Simulation summary

VSnKSe4 (Pm, monoclinic) by r2SCAN+rVV10 => barycentre of the filled part of the V 3d band referenced to the valence band edge E_v -1.50 eV, number of electrons in occupied 4p states per Se atom 4.7, barycentre of the filled part of the Se 4p band referenced to the valence band edge E_v -2.28 eV
Ge2BiSbS6 (Cm) by PET-MAD-S 1.6 (machine-learned potential) => formation energy from the elements -0.26 eV per atom
CoSnGe (F-43m, cubic), (110) face, 14.5 Å film by LDA (remark: doubtful: it includes the strain energy of another functional's geometry) => surface formation energy 1.24 J/m²
CrFeF6 (R-3, rhombohedral) by r2SCAN+U => volume per atom 12.1 Å³ per atom
Fe2TaTi (P4/mmm, tetragonal) by r2SCAN with spin–orbit coupling => MAE per unit volume 1.06 MJ/m³, magneto-crystalline anisotropy energy E_MCA 0.18 meV per magnetic atom, μ₀H_a 11 T, κ (magnetic hardness) 4.85, theoretical (BH)_max 11 kJ/m³, μ₀M_spin 0.24 T
AgVP2S6 (P2/c) by r2SCAN+rVV10 => elastic constant C44 20.9 GPa, elastic constant C55 12.1 GPa, elastic constant C66 9.5 GPa, elastic constant C15 2.3 GPa, elastic constant C25 -7.8 GPa, elastic constant C35 -19.0 GPa
K5MnH8 (Cmmm) by r2SCAN => number of electrons in occupied 3p states per K atom 6.0, barycentre of the filled part of the K 3p band referenced to the valence band edge E_v -15.43 eV, number of electrons in occupied 3d states per Mn atom 5.7, barycentre of the filled part of the Mn 3d band referenced to the valence band edge E_v -2.50 eV, number of electrons in occupied 1s states per H atom 1.5, barycentre of the filled part of the H 1s band referenced to the valence band edge E_v -3.42 eV
La2CaAs2 (P4/mbm, tetragonal) by r2SCAN+rVV10 => λ at the reflectance dip 580 nm, reflectivity at the dip wavelength 32 %
Pt8NbTa2 (C2/m, monoclinic) by r2SCAN => main component V_zz of the EFG tensor at Ta 2.86 ×10²¹ V/m², modulus of the tantalum nuclear quadrupole coupling e²Qq/h 219 MHz, highest pure quadrupole resonance frequency of tantalum 45.9 MHz, main component V_zz of the EFG tensor at Nb -2.33 ×10²¹ V/m², Nb quadrupolar asymmetry parameter η_Q 0.03
Sc2CaS4 (Pnma, orthorhombic), (100) face, top layer Ca, then S, from the bulk band edges by r2SCAN => surface EA 3.47 eV
HfMgO3 (R-3, rhombohedral) by r2SCAN => G 82 GPa, Young's modulus 211 GPa
Ca2Ir4Ga3Sn (P-4m2), 193Ir Mössbauer spectrum by r2SCAN => average isomer shift relative to Ir metal 0.34 mm/s